- monoclinic CsNa2C2O6 in No. 12: r2SCAN formation enthalpy -1.7 eV per atom
- orthorhombic MnRa2As2 in No. 72: r2SCAN+rVV10 formation enthalpy -1.1 eV per atom
- orthorhombic K4H3Br in No. 47: PET-MAD-S 1.6 (machine-learned potential) formation enthalpy -0.7 eV per atom
- cubic InNi6Sc12 in No. 204: r2SCAN formation enthalpy -0.4 eV per atom
- Y0.75Ca0.25TiO3 in No. 62, random solid solution: r2SCAN+U formation enthalpy -3.6 eV per atom
- Heusler GaNbCo2: r2SCAN+rVV10 formation enthalpy -0.4 eV per atom
- orthorhombic Sn2Pd3Co5Sr4Ge6 in No. 42: HSE06 (remark: doubtful: it includes the strain energy of another functional's geometry) formation enthalpy -0.5 eV per atom
- rhombohedral HfY2MgO6 in No. 148: WC (remark: doubtful: it includes the strain energy of another functional's geometry) formation enthalpy -3.5 eV per atom
- Ga2Al4N3P3 in Cm: TPSS (remark: doubtful: it includes the strain energy of another functional's geometry) formation enthalpy -0.7 eV per atom
- trigonal Sn2AuNi3 in No. 156: mBEEF (remark: doubtful: it includes the strain energy of another functional's geometry) formation enthalpy -0.2 eV per atom
- 6H-GaP in P63mc: r2SCANh formation enthalpy -0.5 eV per atom; vs experiment: GaP (cubic, F-43m): formation enthalpy -102 kJ/mol, or -0.529 eV/atom
- monoclinic ZnHfSi2 in No. 10: r2SCAN formation enthalpy -0.4 eV per atom
- IrO(AsO4) in P212121: r2SCAN+rVV10 formation enthalpy -0.9 eV per atom
- monoclinic Zn2Sb in No. 12: r2SCAN formation enthalpy 0.1 eV per atom
- ZrPd6Bi in P4/mmm: rMS-RPBEl formation enthalpy -0.6 eV per atom
- rhombohedral GaYTe2 in No. 166: r2SCAN+rVV10 formation enthalpy -1.1 eV per atom